Calculated properties

When Tl2Ca2RuO6 [#12] is calculated with r2SCAN, the Js is 0.13 T and the spin polarization ratio at the Fermi level is 99 %.